Calculations on P63mc CdSe(11-20) on I-42d CaGeN2(110) with r²SCAN+rVV10 yield a separation work of 0.93 J/m^2, a minimum interfacial distance of 2.24 Å and an interface dipole of 1.51 eV. Calculations on a Pnnm NiSb2(101)/Fm-3m Cu(111) stack with r²SCAN+rVV10 yield a separation work of 1.90 J/m^2, a minimum interfacial distance of 2.46 Å and a ΔΦ (film relative to the substrate) of -0.229 eV. With r²SCAN+rVV10, we obtain for I41/amd Sn(110) on Fm-3m LaS(100), fit 2 a separation work of 1.19 J/m^2, a minimum interfacial distance of 3.27 Å and a ΔΦ (film relative to the substrate) of 2.48 eV. Calculations on a Fm-3m PbSe(100)/P4/nmm BiOCl(001) stack with r²SCAN+rVV10 yield a separation work of 0.27 J/m^2 and a minimum interfacial distance of 3.30 Å. Calculations on a Pm-3m HfRu(111)/R-3c FeBO3(0001) stack with r²SCAN+rVV10 (remark: this method failed a lab check: work of separation) yield a separation work of 2.64 J/m^2. With r²SCAN+rVV10, we obtain for an I-42d CdGeAs2(110)/F-43m AlAs(110) stack a separation work of 1.58 J/m^2, a minimum distance across the interface of 2.41 Å and an interface dipole of -0.08 eV. Calculations on a Pm-3m RuAl(100)/P63/mmc InSe(0001) stack with r²SCAN+rVV10 (remark: this method failed a lab check: work of separation) yield a separation work of 1.85 J/m^2. With r²SCAN+rVV10, we obtain for R-3m RbSmS2(0001) on R-3c Al2O3(0001) a separation work of 0.479 J/m^2, a minimum interfacial distance of 2.50 Å and an interface dipole of -2.75 eV. With r²SCAN+rVV10, we obtain for Nb(110) on a TiSi-terminated Mn5Si3-structured Ti5Si3(0001) substrate an ideal work of separation (W_sep) of 4.02 J/m^2, a work of adhesion (lesser of the work of separation and twice the metal surface energy) of 4.02 J/m^2, a contact angle (CA) of 52 degrees and a metal–substrate distance of 1.91 Å. Calculations on a P21/c MoO2(010)/Fm-3m Li2O(111) stack with r²SCAN+rVV10 (remark: this method failed a lab check: work of separation) yield a separation work of 0.538 J/m^2. With r²SCAN+rVV10, we obtain for a Pm-3m ZrIr3(100)/Pnma Pt3Ge2(001) stack a separation work of 3.89 J/m^2, a minimum interfacial distance of 2.35 Å and a ΔΦ (film relative to the substrate) of -0.144 eV. Calculations on a P-6m2 MoP(10-10)/Pnma Sb2Se3(100) stack with r²SCAN+rVV10 (remark: this method failed a lab check: work of separation) yield a separation work of 0.334 J/m^2. With r²SCAN+rVV10, we obtain for Pnnm InS(101) on P21/m V2O5(001) a separation work of 0.33 J/m^2, a minimum interfacial distance of 2.43 Å and an interface dipole of -1.52 eV. Calculations on R3m RbIO3(11-20) on Fd-3m Ca2Nb2O7(110) with r²SCAN+rVV10 yield a separation work of 0.645 J/m^2, a minimum interfacial distance of 2.11 Å and an interface dipole of 0.393 eV. With r²SCAN+rVV10, we obtain for a Fm-3m Ag(111)/Fd-3m HfW2(110) stack a separation work of 3.09 J/m^2, a minimum interfacial distance of 2.76 Å and a ΔΦ (film relative to the substrate) of 0.283 eV. With r²SCAN+rVV10, we obtain for a P-4m2 AlInP2(100) [zincblende (110)]/P-3m1 CaZn2P2(10-11) stack a separation work of 0.59 J/m^2, a minimum interfacial distance of 2.36 Å and an interface dipole of 0.88 eV. With r²SCAN+rVV10, we obtain for Pt(001) on a cubic perovskite-structured KTaO3(110) substrate (remark: this method failed a lab check: a work of adhesion's change between two substrates) an ideal work of separation (W_sep) of 1.12 J/m^2, a work of adhesion (lesser of the work of separation and twice the metal surface energy) of 1.12 J/m^2 and a contact angle (CA) of 124 degrees. With r²SCAN+rVV10, we obtain for a R-3m MgCN2(11-20)/P-1 CaGe2O5(10-1) stack a separation work of 1.20 J/m^2, a minimum interfacial distance of 1.96 Å and an interface dipole of 1.38 eV. With r²SCAN+rVV10, we obtain for R-3m Bi(01-12) on Pmmn Cu3Sn(100) a separation work of 1.06 J/m^2, a minimum interfacial distance of 2.82 Å and a ΔΦ (film relative to the substrate) of -0.85 eV. Calculations on an I4/mmm Ca2ZnN2(001)/R-3m Bi2Se3(0001) stack with r²SCAN+rVV10 yield a separation work of 0.69 J/m^2 and a minimum interfacial distance of 3.03 Å. Calculations on Fm-3m ScS(100) on Pnma Ni2Si(001) with r²SCAN+rVV10 yield a separation work of 2.19 J/m^2, a minimum interfacial distance of 2.17 Å and a ΔΦ (film relative to the substrate) of -2.00 eV. With r²SCAN+rVV10, we obtain for a F-43m TiPtSn(110)/Pm-3m LaAlO3(110) stack a separation work of 1.85 J/m^2, a minimum interfacial distance of 1.84 Å and an interface dipole of 0.83 eV. With r²SCAN+rVV10, we obtain for a C2/c ZrMo2O8(001)/I-42d CuGaSe2(110) stack a separation work of 0.459 J/m^2, a minimum interfacial distance of 1.97 Å and an interface dipole of -0.0727 eV. Calculations on a P-43m Cu3TaTe4(100)/Pbam PbZrO3(001) stack with r²SCAN+rVV10 yield a separation work of 0.850 J/m^2, a minimum interfacial distance of 1.85 Å and an interface dipole of -0.194 eV. With r²SCAN+rVV10, we obtain for a P63/mmc Ti(0001)/I-42m Cu2HgSiTe4(001) stack (remark: this method failed a lab check: work of separation) a separation work of 2.70 J/m^2. Calculations on a R-3m Bi3Se4(0001)/Fd-3m La2Hf2O7(110) stack with r²SCAN+rVV10 (remark: this method failed a lab check: work of separation) yield a separation work of 0.28 J/m^2. With r²SCAN+rVV10, we obtain for a Pbcn Mo2C(010)/I4/mcm CoSn2(110) stack a separation work of 2.95 J/m^2 and a minimum interfacial distance of 2.15 Å. Calculations on Pb(111) on SrO-ended SrTiO3(001) (cubic perovskite structure) with r²SCAN+rVV10 (remark: this method failed a lab check: a work of adhesion's change between two substrates) yield an ideal work of separation (W_sep) of 0.510 J/m^2, a work of adhesion (lesser of the work of separation and twice the metal surface energy) of 0.512 J/m^2 and a contact angle (CA) of 84.2 degrees. Calculations on Im-3m K(110) on P4/mbm Nb3B2(100) with r²SCAN+rVV10 yield a separation work of 1.00 J/m^2, a minimum interfacial distance of 3.05 Å and a ΔΦ (film relative to the substrate) of -1.54 eV. With r²SCAN+rVV10, we obtain for a Fm-3m BaO(100)/Cmcm InVO4(011) stack a separation work of 0.592 J/m^2, a minimum interfacial distance of 2.67 Å and an interface dipole of -1.88 eV. Calculations on P4/mmm NbIr(101) on F-43m BN(110) with r²SCAN+rVV10 (remark: this method failed a lab check: work of separation) yield a separation work of 2.22 J/m^2. Calculations on Cu3Au(111) on a rock salt-structured MgO(110) substrate with r²SCAN+rVV10 (remark: this method failed a lab check: a work of adhesion's change between two substrates) yield an ideal work of separation (W_sep) of 1.75 J/m^2, a work of adhesion (lesser of the work of separation and twice the metal surface energy) of 1.75 J/m^2 and a contact angle (CA) of 86 degrees.